{"compound": "GaPt5Ni6", "space_group": "Immm", "method": "r²SCAN", "magnetic moment [μB/formula unit]": 6.11}
{"compound": "NiCu2Co2", "space_group": "P-1", "method": "HSE", "remark": "another spin order may be lower", "net magnetic moment [μB per formula unit]": 4.55}
{"compound": "Au2Cr", "space_group": "Pnma", "method": "r²SCAN", "remark": "not the ground state", "net magnetic moment [μB per formula unit]": 4.19}
{"compound": "2H-CdI2", "space_group": "P-3m1", "method": "r2SCAN+rVV10", "total magnetic moment [μB per formula unit]": 0.00}